DFT results

| Formula | Symmetry | Method | Result |
|---|---|---|---|
| monoclinic lithium nickelate (LiNiO2) | C2/c | DFT-PBEsol | unit cell volume 142.5 Å³; number of atoms in the cell 16 |
| Sn4GeSSe9 | Cm | r²SCAN+D3(BJ) | unit cell volume 759.9 Å³; number of formula units Z 2 |
| tetragonal thallium(I) pertechnetate | - | r²SCAN+rVV10 | unit cell volume (Z = 4) 412.3 Å³ |
| cubic Mn7O8 | Fm-3m | r²SCAN+U | unit cell volume (Z = 4) 679.8 Å³; volume per atom 11.33 Å³ |
| tetragonal Sn2PtLu | P4/mmm | MACE-MPA-0 (machine-learned potential) | unit cell volume 85.92 Å³; number of atoms in the cell 4 |
| Mo3Ag | Pm-3n | PET-OMAD-S (machine-learned potential) | unit cell volume (8 atoms) 123.4 Å³; volume per atom 15.42 Å³ |
| TaCu3 | P4/mmm | EAM (force field) | unit cell volume (Z = 1) 52.38 Å³ |
| rhombohedral Sr3BaO3 | R3m | DFT-PBEsol | unit cell volume (hexagonal axes, 21 atoms) 567.4 Å³; volume per atom 27.02 Å³ |
| orthorhombic MoVW2S8 | Imm2 | rev-vdW-DF2 | unit cell volume 423.0 Å³; number of formula units Z 2; volume per atom 17.62 Å³ |
| triclinic AlZr2Sb2 | P1 | r²SCAN+rVV10 | unit cell volume 1734 Å³; number of atoms in the cell 80; volume per atom 21.67 Å³ |
| Hf2TiRu3Fe3Si3 | Imm2 | DFT-PBEsol | unit cell volume 313.3 Å³; number of formula units Z 2 |
| rhombohedral PbNiF6 | R-3 | DFT-HSE06 | unit cell volume (hexagonal axes, Z = 3) 344.3 Å³; volume per atom 14.35 Å³ |